DFT results

russellite bismuth tungstate; r2SCAN; powder d 7.08 pm/V; largest d with pump and harmonic polarised alike 9.60 pm/V; Miller ratio 0.069 pm/V
trigonal ordered MgTe₀.₅S₀.₅ (space group P3m1); r2SCAN; powder d 1.68 pm/V; largest d with pump and harmonic polarised alike 2.23 pm/V; Miller ratio 0.039 pm/V
monoclinic Al₃AsSe₃ (space group Cm); r2SCAN; powder d 11.6 pm/V; largest d with pump and harmonic polarised alike 20.1 pm/V; Miller ratio 0.089 pm/V
CaZn2Ti2O7 (space group Imm2); r2SCAN; powder d 9.30 pm/V; largest d with pump and harmonic polarised alike 11.3 pm/V; Miller ratio 0.216 pm/V
orthorhombic CaBiGaB₂O₇ (space group Cmm2); r2SCAN; powder d 1.20 pm/V; largest d with pump and harmonic polarised alike 2.11 pm/V; Miller ratio 0.049 pm/V
monoclinic BeSnAsP (space group Cc); r2SCAN; powder d 31.6 pm/V; largest d with pump and harmonic polarised alike 52.1 pm/V; Miller ratio 0.035 pm/V
RbGeB3O7 (space group Pna21); r2SCAN; powder d 0.62 pm/V; largest d with pump and harmonic polarised alike 1.19 pm/V; Miller ratio 0.197 pm/V
ZnGaAlSe4 (space group I-4); r2SCAN; powder d 18.4 pm/V; largest d with pump and harmonic polarised alike 25.1 pm/V; Miller ratio 0.131 pm/V